Simulation summary

formula  symmetry  functional  result
K6Mn3Br14  P3  r2SCAN+rVV10  unit cell volume 758.1 Å³; number of formula units Z 1
Pd3Ge  I4/mcm  DFT-PBEsol  unit cell volume (16 atoms) 232.8 Å³
InHgS  P4/mmm  DFT (LDA)  unit cell volume (Z = 1) 77.58 Å³; volume per atom 25.86 Å³
Bi2Te4O11  C2/c  r2SCANh  unit cell volume 1057 Å³; number of formula units Z 4
Pb2ScBiO6  Fm-3m  vdW-DF3-opt1  unit cell volume (Z = 4) 566.7 Å³; volume per atom 14.17 Å³
Cs2HgSn3Se8  P212121  DFT-HSE06  unit cell volume (56 atoms) 2078 Å³
GaSc2AlN4  P2/m  DFT-PBEsol  unit cell volume 80.79 Å³; number of formula units Z 1
MgZrIrIn  F-43m  DFT-PBEsol  unit cell volume (Z = 4) 281.5 Å³